Simulation summary

triclinic C18H28Br2 [P-1]; r2SCAN+rVV10; E above hull: 65 meV per atom; cohesive energy: 4.45 eV per atom; crystal density: 1.60 g cm⁻³
tetragonal hafnium silicate (HfSiO4) [I41/amd], Si on the Hf site complexed with Si on the Hf site; r2SCAN meta-GGA (remark: some electrons of Si_Hf–Si_Hf(-4) may be the host's own; Si_Hf–Si_Hf(-4) may not be converged); charge-state transition level (4-/2-) referenced to the VBM: 5.91 eV
orthorhombic La4N2S3(010) surface [Pnnm], S-terminated, with La beneath, from the bulk band edges; HSE06 hybrid DFT; CBM depth below vacuum: 2.98 eV
tetragonal YLa4N5 [I4]; r2SCAN meta-GGA; n(N 2p) per atom summed over filled states: 4.0; band center ε_2p − E_VBM of occupied N states: -1.28 eV